Computed values

crystal & symmetry & method & mean distance from Ga to its 4 nearest neighbours [Å] & mean distance from B to its 4 nearest neighbours [Å] \\
\hline
Al$_{4}$As$_{2}$B$_{5}$GaP$_{8}$ & #8 & DFT (r2SCAN) & 2.290 & 2.103 \\